DFT results

At the r2SCAN+rVV10 level, Ge2P2S6 (space group C2/m) shows a magnetic moment of 0.00 μB per formula unit.
At the HSE06+D3 level, chalcopyrite CuAlS2 shows a magnetic moment of 0.00 μB per formula unit.
According to GGA-PBEsol, Mn4Pt5 (space group I4/mmm) (remark: not the ground state) has a magnetic moment of 16.09 μB per formula unit.
At the optB88-vdW level, Mn2CoPt9 (space group P-3m1) (remark: not the ground state) shows a magnetic moment of 11.23 μB per formula unit.
At the r²SCAN level, Ni2SiO4 (space group #62) shows a magnetic moment of 0.00 μB per formula unit.
At the r²SCAN level, TaNi4Be2 (space group #136) shows a magnetic moment of 0.00 μB per formula unit.
At the GGA-PBE level, Ca2AuBi (space group #63) shows a magnetic moment of 0.00 μB per formula unit.
At the GGA-PBE level, TlSbSeS (space group F-43m) shows a magnetic moment of 0.00 μB per formula unit.
At the r²SCAN level, KCu7CdO2(SeO3)2Cl9 (space group #12) shows a magnetic moment of 0.00 μB per formula unit.
According to GGA-PBE, Na2CdSn (space group #194) has a magnetic moment of 0.00 μB per formula unit.
According to r2SCAN+rVV10, C15 LuRh2 (space group Fd-3m) has a magnetic moment of 0.00 μB per formula unit.
According to optB86b-vdW, SiH3F (space group #36) has a magnetic moment of 0.00 μB per formula unit.